[WC] BaZnGe2O6 (R-3): CBM effective mass = 0.36 mₑ
[GGA-PBEsol] CaP4 (P21/c) (remark: doubtful: the gap is so narrow that the bands may be inverted): CBM effective mass = 0.73 mₑ
[SCAN+rVV10] ZnInGaHfN4 (Pm): CBM effective mass = 0.19 mₑ
[r2SCAN+rVV10] BaAg2SiTe3S (Cm): CBM effective mass = 0.48 mₑ
[r2SCAN+rVV10] K2TlInBr6 (R3): CBM effective mass = 0.65 mₑ
[DFT-LDA] Hf2ZrS4Se2 (P3m1): CBM effective mass = 0.54 mₑ
[r2SCAN+rVV10] C16H16N2OS (P-1): CBM effective mass = 5.30 mₑ
[r2SCAN+rVV10] CsInNbCl6 (C2/c): CBM effective mass = 5.80 mₑ
[r²SCAN] CuNiSbSe3 (P212121): CBM effective mass = 0.51 mₑ
[r²SCAN] Cu2CaCl4 (P-42m): CBM effective mass = 0.39 mₑ
[r2SCAN+rVV10] Ca2TeS (P63/mmc): CBM effective mass = 0.48 mₑ
[r²SCAN] BaW2O6(TeO3) (Pnma): CBM effective mass = 16.00 mₑ
[HSE06+D3(BJ)] C5H4Cl2OS2 (C2/c): CBM effective mass = 1.34 mₑ
[r2SCAN+rVV10] YSbTe (Pnma): CBM effective mass = 0.46 mₑ
[r²SCAN] K3MnO3Se (R3c): CBM effective mass = 28.00 mₑ
[r2SCAN+U] NiTi2O2(PO4)2 (P21/c): CBM effective mass = 18.00 mₑ
[vdW-DF-cx] iodine trichloride (P-1): CBM effective mass = 0.77 mₑ
[GGA-PBEsol] YSc2AlN4 (Pm): CBM effective mass = 0.71 mₑ
[r2SCAN+rVV10] Cs2Li2NpTe4 (C2/m): CBM effective mass = 5.70 mₑ
[r2SCAN+U] Ca3Mg2V3O12 (I41/acd): CBM effective mass = 21.00 mₑ
[r²SCAN] CsLaSiO4 (P21/m): CBM effective mass = 0.74 mₑ
[r2SCAN+rVV10] Sr2TaNbN2O4 (P4cc), external pressure of 5 GPa: CBM effective mass = 0.56 mₑ
[r²SCAN] Ba2PuO3N (Immm): CBM effective mass = 7.20 mₑ
[r²SCAN] rock salt sodium chloride, +1.5% equibiaxial strain in (110): CBM effective mass = 0.41 mₑ